Li2CaSiTe4 (space group #121); r²SCAN+rVV10; volume of the unit cell (16 atoms): 455.2 Å³
MgC2 (space group #139); DFT (PBE); conventional cell volume: 74.82 Å³; number of atoms in the cell: 6; volume per atom: 12.47 Å³
Bi2ScAlO6 (space group #187); MACE-MPA-0 (machine-learned potential); conventional cell volume (Z = 1): 140.0 Å³
Cr2SiO4 (space group #70); HSEsol; conventional cell volume: 601.4 Å³; number of formula units Z: 8
PbHg3S4 (space group #215); BLYP; volume of the unit cell: 249.4 Å³; number of formula units Z: 1
Ba3TlN (space group C2/m); DFT (r2SCAN); unit cell volume: 725.4 Å³; number of atoms in the cell: 20
FrLiZnPo2 (space group #119); r²SCAN+rVV10; volume of the conventional unit cell: 337.0 Å³; number of formula units Z: 2; volume per atom: 33.70 Å³
KIrS2 (space group #164); SevenNet-l3i5 (machine-learned potential); cell volume V (4 atoms): 83.85 Å³
PtNi3S6 (space group #155); r²SCAN+rVV10; unit cell volume (hexagonal axes, Z = 6): 921.8 Å³; volume per atom: 15.36 Å³
GaB4N4Sb (space group #44); DFT (LDA); volume of the unit cell (20 atoms): 181.7 Å³; volume per atom: 9.084 Å³
fcc Nb; RPBE; unit cell volume: 76.60 Å³; number of atoms in the cell: 4; volume per atom: 19.15 Å³
Rb2Ag2SiTe4 (space group #13); r²SCAN+rVV10; cell volume: 587.3 Å³; number of atoms in the cell: 18
Ta3Nb2Ir15 (space group R-3m); DFT (r2SCAN); conventional cell volume (hexagonal axes): 888.6 Å³; number of formula units Z: 3
WSiC2 (space group #156); DFT (PBEsol); conventional cell volume: 91.80 Å³; number of formula units Z: 2; volume per atom: 11.47 Å³
Ta2VCo2Cu (space group #12); MACE-MPA-0 (machine-learned potential); volume of the conventional unit cell (12 atoms): 163.0 Å³
TaW2Mo3C6 (space group P3m1); PET-MAD-S 1.6 (machine-learned potential); conventional cell volume: 127.7 Å³; number of formula units Z: 1
Mg4S3Te (space group #8); PET-OMat-S (machine-learned potential); unit-cell volume: 409.4 Å³; number of formula units Z: 2
SnPt2S3Se3 (space group #156); PET-MAD-S 1.6+D3(BJ) (machine-learned potential); unit cell volume: 190.4 Å³; number of atoms in the cell: 9; volume per atom: 21.16 Å³
YScSe3 (space group #62); DFT (r2SCAN); unit-cell volume: 486.0 Å³; number of atoms in the cell: 20; volume per atom: 24.30 Å³
Zn4Se3S (space group #31); r²SCAN+rVV10; unit cell volume: 346.2 Å³; number of atoms in the cell: 16
CdHgSSe (space group #156); DFT (PBEsol); unit cell volume (4 atoms): 107.1 Å³; volume per atom: 26.78 Å³
RhHfTe (space group #129); DFT (r2SCAN); volume of the unit cell: 127.9 Å³; number of atoms in the cell: 6
KNiAlF6 (space group #74); r²SCAN+rVV10; unit-cell volume (Z = 4): 477.7 Å³
Cd5SeTe4 (space group #12); PET-OMat-S (machine-learned potential); cell volume: 559.7 Å³; number of formula units Z: 2
TiRuCN (space group Cm); PET-MAD-S 1.6 (machine-learned potential); cell volume: 240.5 Å³; number of formula units Z: 6
Ba2Pd3AuSb4 (space group P-4m2); r²SCAN+rVV10; conventional cell volume: 245.8 Å³; number of atoms in the cell: 10; volume per atom: 24.58 Å³
In4Ni4BiSb3 (space group #215); MACE-MPA-0 (machine-learned potential); volume of the conventional unit cell (Z = 1): 255.7 Å³
CsTl2BiBr6 (space group #4); r²SCAN+rVV10; cell volume: 745.4 Å³; number of formula units Z: 2
Zr2HgAl (space group #123); hybrid DFT (HSE06); cell volume (Z = 1): 80.13 Å³
Si3GeAs4O2 (space group #1); DFT (PBEsol); cell volume: 200.5 Å³; number of atoms in the cell: 10
Ti4NbIr3 (space group #47); DFT (r2SCAN); unit cell volume (8 atoms): 122.0 Å³
WCo2Al (space group #225); SevenNet-l3i5 (machine-learned potential); unit cell volume (16 atoms): 204.5 Å³; volume per atom: 12.78 Å³